First-principles data

formula; symmetry; case; method; remark; result
Cs2IrTe3O12; C2/m, #12; -; r2SCAN; may be too low, without LO-TO splitting; maximum phonon frequency 778 cm⁻¹
LaRhPF; P4/nmm, #129; (1 0 0) slab, t_film = 3.9 Å; SevenNet-l3i5 (machine-learned potential); -; surface energy γ 0.51 J/m2